{"formula": "monoclinic ScBr₂I", "sg": "C2/m", "xc": "MACE-MPA-0+D3(BJ) (machine-learned potential)", "volume of the unit cell (16 atoms) [Å³]": 531.2}
{"formula": "orthorhombic Hf₂PdSi", "sg": "Amm2", "xc": "PBE", "volume of the unit cell (8 atoms) [Å³]": 146.9}
{"formula": "tetragonal Ta₄Cr", "sg": "I4/m", "xc": "r²SCAN+rVV10", "volume of the unit cell (10 atoms) [Å³]": 166.4}
{"formula": "w-BN", "sg": "P6₃mc", "xc": "r2SCAN", "volume of the unit cell [Å³]": 23.65, "number of formula units Z": 2}